Simulation summary

Within r2SCAN, amorphous Hf0.9Be0.1O1.9 on monolayer MoSe2 (remark: a learned potential made the glass; this method failed its lab check) is found to have an insulator density of 8.677 g/cc and an optical dielectric constant of the insulator of 4.066.
the a-Ta₀.₉Hf₀.₁O₂.₄₅/Ge interface was studied in r2SCAN (remark: a learned potential made the glass; this method failed its lab check), where its insulator density equals 7.038 g/cc and its optical dielectric constant of the insulator equals 3.941.
Within r2SCAN, amorphous P0.8Al0.2O2.3 on GaN (remark: a learned potential made the glass) is found to have an insulator density of 1.952 g/cc and an optical dielectric constant of the insulator of 1.972.
Within r2SCAN, the a-Hf₀.₉In₀.₁O₁.₉₅/GaN interface (remark: a learned potential made the glass) is found to have an insulator density of 8.815 g/cc and an optical dielectric constant of the insulator of 4.135.
the a-Mg₀.₇B₀.₃O₀.₉₉N₀.₁₁/GaN interface was studied in r2SCAN (remark: a learned potential made the glass), where its insulator density equals 2.591 g/cc and its optical dielectric constant of the insulator equals 2.678.
amorphous Hf0.9Al0.1O1.95 on InAlAs2 was studied in r2SCAN (remark: a learned potential made the glass; this method failed its lab check), where its insulator density equals 8.418 g/cc and its optical dielectric constant of the insulator equals 3.997.
the a-Hf₀.₉Sc₀.₁O₁.₉₅/GaP interface was studied in r2SCAN (remark: a learned potential made the glass; this method failed its lab check), where its insulator density equals 8.464 g/cc and its optical dielectric constant of the insulator equals 4.087.
the a-Al₀.₆Si₀.₄O₁.₂₄N₀.₃₁/GaN interface was studied in r2SCAN (remark: a learned potential made the glass), where its insulator density equals 2.58 g/cc and its optical dielectric constant of the insulator equals 2.63.
the a-Tm₀.₉Hf₀.₁O₁.₅₅/4H-SiC interface was studied in r2SCAN (remark: a learned potential made the glass), where its insulator density equals 8.989 g/cc and its optical dielectric constant of the insulator equals 3.783.
amorphous Zr0.8P0.2O1.28N0.55 on GaN was studied in r2SCAN (remark: a learned potential made the glass), where its insulator density equals 4.805 g/cc and its optical dielectric constant of the insulator equals 4.807.
amorphous Ti0.8Mg0.2O1.8 on GaN was studied in r2SCAN (remark: a learned potential made the glass), where its insulator density equals 3.31 g/cc and its optical dielectric constant of the insulator equals 4.33.